Calculated properties

Ba2MnS3 (space group Pnma, No. 62) by r2SCAN with the gap of HSE06, with independent particles → film extinction coefficient at 248 nm 0.87, film n at 248 nm 2.64
Sc8As4S3 (space group R-3m, No. 166) by r2SCAN, with independent particles → film extinction coefficient at 248 nm 1.70, film n at 248 nm 2.16